Simulation summary

[PBEsol] CdLa4NiO4 (space group Cmmm, orthorhombic) (remark: doubtful: the cell and its end members may not have kept one structure): mixing enthalpy with respect to I4/mmm La2CdO2 and I4/mmm La2NiO2 = 20.79 meV atom⁻¹